Computed values

Compound, Space group, Functional, Formation energy per atom [eV per atom]
NpK2RbO5, Immm, r²SCAN, -2.42
La7In3N2, Cmmm, r²SCAN, -0.94